First-principles data

r2SCAN meta-GGA gives tetragonal InAu4Cu4 (I4/m) a D(EF) of 0.22 per eV per atom.
r2SCAN meta-GGA gives orthorhombic Sn5CaSr2 (Cmcm) an E_f of -0.6 eV atom⁻¹.
r2SCAN meta-GGA predicts that tetragonal CoLi4H6 (P4/mnc) has a reflectance trough wavelength of 530 nm and a dip reflectance of 1 %.
r2SCAN meta-GGA predicts that orthorhombic Al5Ni2Nd3 (Immm) has a modulus of rigidity of 42 GPa and a Young's modulus of elasticity of 105 GPa.
r2SCAN meta-GGA predicts that tetragonal ZnCu2V (P4/mmm) has a mass per unit volume of 8.167 g/cc, a nearest-neighbor distance averaged over all atoms of 2.572 Å, a unit cell dimension a of 2.572 Å, a lattice constant c of 7.481 Å and a mean bond length between the Cu site and its 14 nearest neighbours of 2.745 Å.
r2SCAN meta-GGA gives orthorhombic MnCaSrS3 (Pnma) an effective hole mass along the crystallographic c axis of 3.2 m₀, a hole effective mass along [100] of 5.6 m₀ and a mh* (∥ b) of 12 m₀.
r2SCAN+rVV10 predicts that an ultrathin sheet of hexagonal Ga2Fe2S5 (P63/mmc) (1L) (remark: not the ground state) has a work function Φ of 4.2 eV.
r2SCAN meta-GGA gives tetragonal Sn3Pd4MgSr2 (P-4m2) a calculated band gap with SOC of 0.00 eV.
r2SCAN meta-GGA gives orthorhombic SrB2O4 (Pbca) an energy relative to competing phases of 8 meV per atom.
r2SCAN+rVV10 predicts that monoclinic NpCs5O5 (C2/m) has a volume per atom of 30 A^3/atom.
DFT (PBEsol) predicts that Nb2Au4Cd3 (P-3m1) (on the lattice of Zr2Au4Cd3) has a bulk elastic modulus of 107 GPa.
r2SCAN meta-GGA predicts that tetragonal Mo2Nb (I4/mmm) has a D(EF) of 0.45 per eV per atom.